First-principles data

Compound  Case  Functional  Result
benitoite-type BaSi$_{4}$O$_{9}$  for T = 300 K  DFT-r2SCAN  median v$_{g}$ (heat carriers, highest-κ direction) 2.6 km/s; median relaxation time of heat-carrying phonons along the highest-κ direction 2.3 ps
northupite (Na$_{3}$Mg(CO$_{3}$)$_{2}$Cl)  for T = 300 K  DFT-r2SCAN  median group velocity of heat-carrying phonons 2.9 km/s; median relaxation time of heat-carrying phonons 3.5 ps